Computed values

According to HSE06 hybrid DFT, BaSr2CaO4 (Cmmm) (-1.6% biaxial strain in the (001) plane) has a calculated energy band gap of 4.2 eV.

According to PBEsol with spin–orbit coupling, indium antimonide-IV (Cmcm, orthorhombic) has an ωp (E ∥ a) of 6.8 eV, an ωp (E ∥ b) of 6.0 eV and a c-axis plasma frequency of 4.4 eV.

At the PET-OMat-S (machine-learned potential) level, Li2Se3Si (Cc, monoclinic) shows a lowest optical phonon frequency at Γ (imaginary shown as negative) of 57.30 1/cm.

At the r2SCAN+rVV10 with HSE06 band edges level, Al incorporated on the Mo sublattice (Al_Mo) in molybdenite (molybdenum disulfide) (P6_3/mmc, hexagonal) (remark: further charges may be stable) shows a ZPL (e⁻ capture at q = 0) of 1.05 eV, a lattice reorganization energy λ (e⁻ capture, initial q = 0) of 0.04 eV, a vertical emission energy for radiative electron capture by the 0 state of 1.01 eV and a spectral width of the emission at room temperature (e⁻ capture, initial q = 0) of 0.10 eV.

According to r2SCAN meta-GGA, CoMoW (Fddd, orthorhombic) has an electric field gradient Vzz at W of 16.9 ×10²¹ V/m², an electric field gradient asymmetry η at the tungsten nucleus of 0.84, an electric field gradient Vzz at Mo of -3.93 ×10²¹ V/m², an electric field gradient asymmetry η at the molybdenum nucleus of 0.64, an abs(CQ) for Mo of 2.09 MHz and a position of the highest-frequency peak in the molybdenum NQR spectrum of 0.587 MHz.

At the DFT (PBEsol) level, HfNbRu3Ta (P4mm, tetragonal) shows a volume of 16 Å3/atom.

At the HSE12 level, I4Li2Mg (P2/m, monoclinic) shows a calculated energy band gap of 3.7 eV.

According to r2SCAN meta-GGA, the (11-20) surface plane of Al3Au2La (P6/mmm, hexagonal) has a surface formation energy of 1.2 J/m2.

At the r2SCAN meta-GGA level, AgGaNa3O4V (R3m, rhombohedral) (wavelength: 633, thickness: 10) shows a smallest principal value of ħω_p of 0.00 eV, a ratio of the two largest principal plasma energies (smaller/larger) of 0.93, a spectral width of the transparent region above the lowest plasmon frequency of 0.68 eV, a power reflection coefficient at 633 nm of 56 %, a negative of the ratio of the real to the imaginary part of the permittivity at 633 nm of 0.00 and a CIELAB lightness of 70.

According to r2SCAN meta-GGA, EuPtAl2Ge (I4mm) has a shortest Pt–Al distance of 2.46 Å, a shortest Pt–Ge distance of 2.53 Å and a shortest Eu–Ge distance of 3.13 Å.

According to r2SCAN meta-GGA, Ag6PdPt2 (C2/m, monoclinic) has a first-neighbor distance r(Pt–Pt) of 2.74 Å, a first-neighbor distance r(Ag–Ag) of 2.76 Å, a shortest Pt–Ag distance of 2.76 Å and a shortest Pd–Ag distance of 2.79 Å.

According to r2SCAN meta-GGA, AlGaN2(0001) contacted by ErAs has an interfacial energy per unit area (γ_int) of 1.37 J/m2.